Simulation summary

In₂AlSb₂As (Imm2) by PET-MAD-S 1.6 (machine-learned potential) → cell volume 366.7 Å³, number of formula units Z 2, volume per atom 30.56 Å³
Cd2HgSe3 (P3m1) by r²SCAN → cell volume (Z = 1) 174.5 Å³
SnPbGe₂ (Pmn2₁) by GGA-PBEsol → cell volume (Z = 2) 241.2 Å³
Mg₂Zn₃O₅ (I4/mmm) by GGA-PBEsol → cell volume 192.1 Å³, number of formula units Z 2
K₂MgSiSe₄ (I4̄2m) by r2SCAN+rVV10 → cell volume (Z = 2) 415.7 Å³
NaLu2AuO4 (P-3m1) by r²SCAN → cell volume (8 atoms) 114.2 Å³, volume per atom 14.28 Å³
Ge₈Se₇S (P1̄) by r2SCAN+rVV10 → cell volume 747.5 Å³, number of formula units Z 2, volume per atom 23.36 Å³
Sr3WO6 (Cc) by r²SCAN → cell volume (Z = 12) 1720 Å³
zircon-type ZrSiO₄ by GGA-PBEsol → cell volume (Z = 4) 262.2 Å³
Mo₅NbRh₂ (P4̄m2) by r2SCAN+SOC → cell volume 124.1 Å³, number of atoms in the cell 8
YPd₇Si₂ (I4/mmm) by SevenNet-l3i5 (machine-learned potential) → cell volume 331.5 Å³, number of atoms in the cell 20, volume per atom 16.57 Å³
AgCuIn₄ (I422) by PET-OMAD-S (machine-learned potential) → cell volume 246.0 Å³, number of formula units Z 2
HgZn₃SSe₃ (Cm) by r²SCAN → cell volume 374.3 Å³, number of formula units Z 2, volume per atom 23.40 Å³
Cd₂HfSnO₆ (I4/m) by GGA-PBE → cell volume 259.0 Å³, number of formula units Z 2, volume per atom 12.95 Å³
Sr2SeBr2 (R-3m) by HSE06+D3 → cell volume (hexagonal axes, 15 atoms) 520.7 Å³
V₃O₅F (Amm2) by r2SCAN+U → cell volume 368.6 Å³, number of atoms in the cell 36, volume per atom 10.24 Å³
LaAlSi₃O₉ (P6̄c2) by r²SCAN → cell volume 339.9 Å³, number of formula units Z 2
Sr₂Bi₂O₅ (Pnma) by HSE → cell volume (Z = 4) 690.5 Å³
La₂Co₄SbAs₃ (Amm2) by SevenNet-0 (machine-learned potential) → cell volume 364.5 Å³, number of formula units Z 2
Cr₂TiO₅ (P1̄) by r2SCAN+U → cell volume 163.4 Å³, number of atoms in the cell 16
Pt₃Co₂ (Cmmm) by PET-OMat-S (machine-learned potential) → cell volume (10 atoms) 139.5 Å³, volume per atom 13.95 Å³
Na₃BS₃ (C2/c) by r2SCAN+rVV10 → cell volume (28 atoms) 559.2 Å³
PdAuAgIn (I4̄m2) by SevenNet-0 (machine-learned potential) → cell volume 144.0 Å³, number of formula units Z 2
Cd3Mg3S4Te2 (P3m1) by HSE → cell volume 328.1 Å³, number of formula units Z 1
LaPd₂Ge₂ (I4/mmm) by GGA-PBE → cell volume 200.9 Å³, number of atoms in the cell 10, volume per atom 20.09 Å³
BaScAg₂Sb₄ (P4mm) by GGA-PBEsol → cell volume (Z = 1) 210.5 Å³
AgAuInAlTe₄ (C2) by PET-OMAD-S (machine-learned potential) → cell volume 502.2 Å³, number of atoms in the cell 16, volume per atom 31.38 Å³
Cu (Fm3̄m) by GGA-PBE → cell volume (4 atoms) 47.51 Å³, volume per atom 11.88 Å³
Heusler MnFe₂Si by LDA → cell volume (Z = 4) 164.4 Å³
ordered Hg₀.₅Mg₀.₅Se₀.₅Te₀.₅ (R3m) by GGA-PBE → cell volume (hexagonal axes) 388.3 Å³, number of atoms in the cell 12
KLi2BN2 (I4/mmm) by LDA → cell volume 131.7 Å³, number of atoms in the cell 12
tetragonal FeCr₂O₄ by r²SCAN → cell volume (Z = 4) 290.9 Å³, volume per atom 10.39 Å³